First-principles data

the study of a defect in DD-RSH-CAM (with r²SCAN+rVV10's lattice and size correction) gives interstitial zinc in orthorhombic potassium tin phosphide K2SnP2 (No. 72) a donor level below the CBM (DD-RSH-CAM) of 1.00 eV, a defect acceptor ionization energy EA − EV from DD-RSH-CAM of 2.17 eV and a DD-RSH-CAM depth of the defect's deepest level from the nearer band edge of 1.27 eV.